Simulation summary

Task: estimate the r²SCAN+U result for YCrTiO6 (Cc).
Answer: electron mass (at 25° from [101]) 8.2 m_e, electron mass (along b) 16 m_e and electron mass (at 11° from [10−1]) 24 m_e

Task: estimate the r²SCAN+rVV10 result for C28H32CdO9 (C2).
Answer: electron mass (along b) 1.6 m_e and electron mass (along c) 6.0 m_e

Q: What does r²SCAN give for KMg6(P3O10)(P2O7)2 (P21/m)?
A: The electron mass (normal to the bc plane) is 0.47 m_e, the electron mass (along c) is 0.50 m_e and the electron mass (along b) is 0.50 m_e.

Q: What does r²SCAN give for Na2AlF5 (Cmcm, no. 63)?
A: The electron mass (along a) is 0.62 m_e, the electron mass (along b) is 0.62 m_e and the electron mass (along c) is 0.63 m_e.

Q: What does r²SCAN give for Sr2Ti2As2OF2 (I4/mmm, no. 139)?
A: The electron mass (in the ab plane) is 0.62 m_e.

Q: What does r²SCAN give for CaMgB6O8(OH)6·3H2O (P2/c, no. 13)?
A: The electron mass (at 13° from the normal to the ab plane) is 0.57 m_e and the electron mass (across that direction) is 0.61 m_e.

Q: What does r²SCAN+U+rVV10 give for CrVI4 (P-1, no. 2)?
A: The electron mass (along a) is 3.9 m_e and the electron mass (at 22° from [01−1]) is 40 m_e.

Task: estimate the r²SCAN+rVV10 result for Ga2SnI6 (R3, no. 146).
Answer: electron mass (in the ab plane) 0.70 m_e and electron mass (along c) 5.3 m_e

Task: estimate the r²SCAN result for CsRb(O2)2 (C2/m).
Answer: electron mass (at 2° from [10−1]) 1.3 m_e, electron mass (along [101]) 2.4 m_e and electron mass (along b) 3.5 m_e

Task: estimate the r²SCAN result for Ag2MgGeO4 (I-4, no. 82).
Answer: electron mass (in the ab plane) 0.32 m_e and electron mass (along c) 0.32 m_e

Task: estimate the r²SCAN result for K3Cd2PdF9 (P-3m1, no. 164).
Answer: electron mass (in the ab plane) 2.2 m_e and electron mass (along c) 3.8 m_e

Task: estimate the r²SCAN result for Na2Li3CuO4 (C2/m, no. 12).
Answer: electron mass (at 7° from [101]) 0.96 m_e, electron mass (along b) 2.1 m_e and electron mass (at 4° from [10−1]) 7.1 m_e

Q: What does r²SCAN+U give for Na4Ni5(PO4)2(P2O7)2 (P2_1/c, no. 14)?
A: The electron mass (along b) is 6.8 m_e.

Task: estimate the r²SCAN result for SrZrN2 (R-3m, no. 166).
Answer: electron mass (in the ab plane) 0.30 m_e and electron mass (along c) 0.28 m_e

Q: What does r²SCAN+U give for SnMoF6 (P-1, no. 2)?
A: The electron mass (at 12° from a) is 43 m_e.

Q: What does r²SCAN+U give for Ni15O28 (P-1, no. 2)?
A: The electron mass (at 5° from the normal to the bc plane) is 1.9 m_e, the electron mass (at 26° from b) is 2.2 m_e and the electron mass (at 26° from the normal to the ab plane) is 3.9 m_e.

Q: What does r²SCAN+rVV10 give for Ag2SnSiTe4 (Fmm2, no. 42)?
A: The electron mass (along a) is 0.15 m_e, the electron mass (along c) is 0.30 m_e and the electron mass (along b) is 0.30 m_e.

Task: estimate the r²SCAN result for Li6NBrCl2 (C2/m, no. 12).
Answer: electron mass (at 12° from the normal to the bc plane) 0.40 m_e, electron mass (along b) 0.45 m_e and electron mass (at 12° from c) 0.50 m_e

Task: estimate the r²SCAN result for K2S2O6 (P321).
Answer: electron mass (in the ab plane) 3.1 m_e and electron mass (along c) 1.5 m_e

Q: What does r²SCAN+rVV10 give for C16H12N6O6 (P2_1/c, no. 14)?
A: The electron mass (along a) is 2.7 m_e and the electron mass (along b) is 3.9 m_e.

Task: estimate the r²SCAN result for LaIn3S6 (P21/m).
Answer: electron mass (at 4° from [10−1]) 0.21 m_e, electron mass (along b) 0.22 m_e and electron mass (at 2° from [101]) 0.39 m_e

Q: What does r²SCAN+rVV10 give for SrIn2S4 (Fddd, no. 70)?
A: The electron mass (along a) is 0.20 m_e, the electron mass (along c) is 0.39 m_e and the electron mass (along b) is 0.40 m_e.

Task: estimate the r²SCAN result for Ag2GeF7 (C2/c, no. 15).
Answer: electron mass (along c) 18 m_e

Task: estimate the r²SCAN+rVV10 result for Ca3BiP (C2/m, no. 12).
Answer: electron mass (along c) 0.67 m_e, electron mass (along b) 0.74 m_e and electron mass (normal to the bc plane) 5.3 m_e

Q: What does r²SCAN+rVV10 give for SnNbF7 (P2_1/m, no. 11)?
A: The electron mass (at 4° from [10−1]) is 3.7 m_e, the electron mass (along b) is 11 m_e and the electron mass (at 22° from [101]) is 19 m_e.

Task: estimate the r²SCAN+rVV10 result for Rb2AgCdCl5 (Cmc2_1, no. 36).
Answer: electron mass (along a) 0.40 m_e, electron mass (along b) 0.46 m_e and electron mass (along c) 0.51 m_e

Task: estimate the r²SCAN result for Rb2U3PuO12 (R-3m).
Answer: electron mass (in the ab plane) 15 m_e

Task: estimate the r²SCAN+rVV10 result for C10H10BrNO3S (P-1, no. 2).
Answer: electron mass (at 2° from b) 3.8 m_e and electron mass (at 14° from the normal to the bc plane) 9.3 m_e

Task: estimate the r²SCAN result for CaB2O2(OH)4 (C2/c, no. 15).
Answer: electron mass (at 14° from the normal to the bc plane) 0.53 m_e, electron mass (along b) 0.58 m_e and electron mass (at 14° from c) 0.59 m_e

Q: What does r²SCAN+U give for ZnCoSnO4 (Imma)?
A: The electron mass (along c) is 0.27 m_e, the electron mass (along b) is 0.27 m_e and the electron mass (along a) is 0.28 m_e.

Task: estimate the r²SCAN+U result for Ba2Ti6O13 (C2/m, no. 12).
Answer: electron mass (along b) 2.8 m_e, electron mass (at 4° from a) 11 m_e and electron mass (at 4° from the normal to the ab plane) 21 m_e

Task: estimate the r²SCAN+rVV10 result for KCu2VBr8 (P-1, no. 2).
Answer: electron mass (along a) 0.93 m_e and electron mass (at 11° from c) 46 m_e